Calculated properties

L12 NbZn3 [Pm-3m] by N12 -> unit cell volume 59.21 Å³, number of formula units Z 1, volume per atom 14.80 Å³
Li₅SbO₅ [C2/m] by PBEsol -> unit cell volume (Z = 2) 214.2 Å³
CTe₂ (carbon ditelluride) [Pa-3] by rVV10 -> unit-cell volume 264.5 Å³, number of formula units Z 4, volume per atom 22.04 Å³
Mg2CdZnS4 [P3m1] by PET-OMat-S (machine-learned potential) -> volume of the unit cell 185.0 Å³, number of atoms in the cell 8
SnGeSiO₆ [P312] by r2SCAN -> conventional cell volume 86.40 Å³, number of formula units Z 1, volume per atom 9.600 Å³
litharge (lead monoxide) by r²SCAN+D3(BJ) -> unit cell volume 80.16 Å³, number of atoms in the cell 4
Fe₇Ga₆ intermetallic [R-3m] by r2SCAN -> unit-cell volume (hexagonal axes) 1044 Å³, number of formula units Z 6
LiPdAl₂ intermetallic [Fm-3m] by PET-OMAD-S (machine-learned potential) -> cell volume V 221.2 Å³, number of formula units Z 4
YPdAg₄ intermetallic [R3m] by HSE06 -> unit cell volume (hexagonal axes, Z = 3) 346.2 Å³
Ba₄AsSe₂ [Cmcm] by PBEsol -> unit cell volume 1045 Å³, number of formula units Z 4, volume per atom 37.33 Å³
TiNbCu₂Al₄ intermetallic [P-4m2] by PBE -> unit-cell volume 121.3 Å³, number of formula units Z 1
CaLu2ZrS6 [C2/m] by r²SCAN+rVV10 -> unit cell volume (20 atoms) 487.0 Å³
YAsV2O8 [I-4m2] by vdW-DF3-opt2 -> cell volume (24 atoms) 307.1 Å³
Ga₂InAlN₂As₂ [Pm] by r²SCAN+SOC -> unit-cell volume 138.2 Å³, number of formula units Z 1
Ag₂TeBr₆ [P-31m] by r²SCAN+rVV10 -> unit cell volume 266.1 Å³, number of atoms in the cell 9
inverse perovskite SnSr₃O by SevenNet-0 (machine-learned potential) -> volume of the unit cell 138.6 Å³, number of formula units Z 1